With r²SCAN+rVV10, we obtain for AgBeAuO4 [Cmme] a volume of the unit cell of 334.0 Å³, a number of formula units Z of 4 and a volume per atom of 11.93 Å³.

With vdW-DF3-opt2, we obtain for C15 ScAl2 [Fd-3m] a volume of the unit cell of 429.1 Å³ and a number of atoms in the cell of 24.